Calculated properties

the Ba9Ge4O(110) surface [I4/m] (top layer Ba, then Ge, from the bulk band edges) was studied in DFT-r2SCAN, where its E_vac − E_VBM equals 2.02 eV. Within r2SCAN+rVV10 shifted to the HSE06 gap, PbNpO2(TeO3)2 [C2/m] is found to have a n(0) of 2.09, a high-frequency dielectric constant of 4.38, an optical constant n at 589 nm of 2.15, an optical anisotropy Δn in the long-wavelength limit of 0.153, a birefringence at 589 nm of 0.152 and an Abbe number of 24. Within r2SCAN + SOC, CdZnTe2 [Cm] is found to have an undoped conductivity σ divided by scattering time τ at 600 K of 2.4e-05 ×10¹⁸ per Ω m s and an undoped conductivity σ divided by scattering time τ at 900 K of 0.0022 ×10¹⁸ per Ω m s. Cu4Ag3Au2 [C2/m] was studied in DFT-r2SCAN, where its lightness in the CIE L*a*b* color space equals 87, its a* equals 3, its color parameter b* equals 12 and its chroma in the CIE L*a*b* colour space equals 13. Experimentally, CuZn2(AsO4)2 (P-1) has a refractive index of 1.795 (stranskiite, at 589 nm, least principal value). stranskiite (CuZn2(AsO4)2) was studied in r2SCAN+U, where its calculated Kane energy EP of the lowest direct interband transition equals 0.05 eV, its calculated absorption onset relative to the band gap equals 0.16 eV, its birefringence at 589 nm equals 0.191 and its optical constant n at 589 nm equals 2.02. AuAlSe2 [P4_2/m] was studied in r2SCAN+rVV10, where its single-axis rms displacement u_rms (Au, 0 K) equals 0.044 Å, its single-axis rms displacement u_rms (Al, 0 K) equals 0.058 Å and its single-axis rms displacement u_rms (Se, 0 K) equals 0.048 Å. Within r2SCAN+rVV10, CaZn2As2 [P-3m1] is found to have a modulus of rigidity of 42 GPa and an elastic modulus of 104 GPa. Within DFT-r2SCAN, Nb2Ir2GeSi [Pm] is found to have an n-type DOS effective mass of 0.39 m0, an effective density of states for electrons at T = 300 K of 6.1e+18 cm^-3, a ΔE to next CB of 0.04 eV, an effective hole mass of 0.74 m0, a hole density-of-states effective mass of 1.9 m0 and a hole effective density of states (Nv) at 300 K of 6.6e+19 cm^-3. Li3CuNp2S6 [C2/m] was studied in DFT-r2SCAN, where its net magnetic moment μ equals 0.00 μB/atom. Within PET-MAD-S 1.6 (machine-learned potential), GaB4N3P2 [Imm2] is found to have a min. optical phonon freq. at Γ (imag. as negative) of 107.9 cm-1. Ni2Pt7 [P-31m] was studied in DFT-r2SCAN, where its absolute local spin moment on Ni including SOC equals 1.21 Bohr magnetons and its absolute local spin moment on Pt including SOC equals 0.15 Bohr magnetons. Within DFT-r2SCAN, Y8Ni2S [C2/m] is found to have a C44 of 35.4 GPa, a C55 of 22.0 GPa, a C66 of 24.7 GPa, a C15 of -2.6 GPa, a C25 of -4.1 GPa and a C35 of 2.1 GPa.